Tl2LaP2S7 (space group C2/m)
functional: r²SCAN+rVV10
formation energy relative to the convex hull: 0.0 meV atom⁻¹
energy of cohesion: 4.06 eV atom⁻¹
density ρ: 4.59 g/cm^3
ΔEf with SOC: -0.901 eV atom⁻¹

FePO4·H2O (space group C2/c, #15)
functional: r²SCAN+U
formation energy relative to the convex hull: 0.0 meV atom⁻¹
density ρ: 3.19 g/cm^3

CdMnO2Cl (space group P21/m)
functional: r²SCAN+U
formation energy relative to the convex hull: 80 meV atom⁻¹
density ρ: 4.40 g/cm^3

PtSiS (space group Pbca)
functional: r²SCAN
formation energy relative to the convex hull: 5 meV atom⁻¹
energy of cohesion: 5.26 eV atom⁻¹
density ρ: 8.50 g/cm^3
ΔEf with SOC: -0.810 eV atom⁻¹

In6SnI8 (space group R-3)
functional: r²SCAN+rVV10
formation energy relative to the convex hull: 51 meV atom⁻¹
energy of cohesion: 2.54 eV atom⁻¹
density ρ: 4.97 g/cm^3
ΔEf with SOC: -0.453 eV atom⁻¹

Sr2CaTi3O9 (space group P1, #1)
functional: r²SCAN
formation energy relative to the convex hull: 12 meV atom⁻¹
energy of cohesion: 6.46 eV atom⁻¹
density ρ: 4.75 g/cm^3

UPuCl6 (space group R-3, #148)
functional: r²SCAN+U
formation energy relative to the convex hull: 72 meV atom⁻¹
density ρ: 4.60 g/cm^3

La2O2Te (space group I4/mmm)
functional: r²SCAN
formation energy relative to the convex hull: 0.0 meV atom⁻¹
energy of cohesion: 6.46 eV atom⁻¹
density ρ: 6.47 g/cm^3
ΔEf with SOC: -3.300 eV atom⁻¹

Ba3DyRhO6 (space group R-3c, #167)
functional: r²SCAN
remark: 4f levels left out
formation energy relative to the convex hull: 0.0 meV atom⁻¹
density ρ: 7.27 g/cm^3

SrCa5Te6 (space group C2/m, #12)
functional: r²SCAN+rVV10
formation energy relative to the convex hull: 6 meV atom⁻¹
energy of cohesion: 4.28 eV atom⁻¹
density ρ: 4.45 g/cm^3
ΔEf with SOC: -1.931 eV atom⁻¹

NaBa3RuO6 (space group R-3c, #167)
functional: r²SCAN
formation energy relative to the convex hull: 0.0 meV atom⁻¹
energy of cohesion: 5.13 eV atom⁻¹
density ρ: 5.95 g/cm^3

Ag2GaSbS4 (space group Pmn2_1, #31)
functional: r²SCAN
formation energy relative to the convex hull: 62 meV atom⁻¹
energy of cohesion: 3.25 eV atom⁻¹
density ρ: 4.80 g/cm^3
ΔEf with SOC: -0.383 eV atom⁻¹